At the r2SCAN+rVV10 level, Cs2RbKI4 (space group P2/m, no. 10) shows a unit cell volume of 407.4 Å³ and a number of atoms in the cell of 8.
At the HSE06 level, Co3IrSb4TeSe3 (space group R3, no. 146) shows a cell volume V (hexagonal axes) of 679.4 Å³ and a number of atoms in the cell of 36.
At the HISS level, PbSi4O9 (space group C2, no. 5) shows a volume of the conventional unit cell (Z = 2) of 307.9 Å³ and a volume per atom of 11.00 Å³.
At the r2SCAN+rVV10 level, CuFe2IO6 (space group R3) shows a unit cell volume (hexagonal axes) of 336.6 Å³ and a number of atoms in the cell of 30.
At the PET-MAD-S 1.6 (machine-learned potential) level, CdZn4S5 (space group Imm2, no. 44) shows a cell volume V of 412.3 Å³, a number of atoms in the cell of 20 and a volume per atom of 20.62 Å³.
According to r²SCAN, NaGdSe2 (space group R-3m, no. 166) has a unit cell volume (hexagonal axes, 12 atoms) of 313.6 Å³.
According to PBE0, CdCl2-type CoCl2 (space group R-3m) has a cell volume (hexagonal axes, 9 atoms) of 219.9 Å³ and a volume per atom of 24.43 Å³.
According to vdW-DF-cx, CdSnBr6 (space group R-3, no. 148) has a conventional cell volume (hexagonal axes) of 698.5 Å³ and a number of atoms in the cell of 24.
According to MACE-MPA-0 (machine-learned potential), AlInO3 (space group R3c, no. 161) has a unit-cell volume (hexagonal axes, 30 atoms) of 316.6 Å³ and a volume per atom of 10.55 Å³.
At the r²SCAN level, Sr2SiS4 (space group P21/m, no. 11) shows a volume of the conventional unit cell of 345.0 Å³, a number of atoms in the cell of 14 and a volume per atom of 24.64 Å³.
According to PBEsol, Fe3Co3Pt2 (space group Fmmm, no. 69) has a volume of the conventional unit cell of 385.5 Å³ and a number of formula units Z of 4.
According to PBEsol, Cu4Zr2TeS5 (space group Cm) has a cell volume of 461.0 Å³, a number of formula units Z of 2 and a volume per atom of 19.21 Å³.